crystal	space group	functional	mean bond length between the Pd site and its 12 nearest neighbours [Å]
MnPd<sub>2</sub>Co<sub>3</sub>	C2/m, #12	r2SCAN meta-GGA	2.652